DFT results

- Ti4HfN (C2/c, no. 15): GGA-PBEsol bulk modulus 141 GPa
- Al4LaSb5 (P3m1, no. 156): r²SCAN bulk modulus 51 GPa
- ordered Ti0.5Hf2.5Ta2 (P4/mmm, no. 123): r²SCAN bulk modulus 129 GPa
- Sr2As (I4/mmm, no. 139): r²SCAN+rVV10 bulk modulus 35 GPa
- NbZrSc2O (P4/mmm, no. 123): r²SCAN bulk modulus 125 GPa
- TaFeNi2 (Amm2): EAM (force field) bulk modulus 208 GPa
- SrMg2Zn2 (C2/m): MACE-MPA-0 (machine-learned potential) bulk modulus 31 GPa
- Al3Ta3Ti2 (Pmmm, no. 47): r²SCAN bulk modulus 150 GPa
- Cu2SiTe2Se (Cmc2_1, no. 36): r²SCAN bulk modulus 61 GPa
- Ti4Li8O11 (P1, no. 1): r²SCAN bulk modulus 107 GPa
- Zr2O (P312, no. 149): r²SCAN bulk modulus 164 GPa
- ZnRh4Ca2Ge3 (P-4m2, no. 115): r²SCAN bulk modulus 127 GPa
- Sn3Mn2O8 (P6_3mc, no. 186): r²SCAN+U bulk modulus 129 GPa
- Cr2Cu2GeO6 (C2/m, no. 12): r²SCAN+U bulk modulus 145 GPa
- Al3InAs2Sb2 (R3m, no. 160): PET-OMAD-S (machine-learned potential) bulk modulus 54 GPa
- Ba4Ga3Si20 (Pm-3n): r²SCAN bulk modulus 80 GPa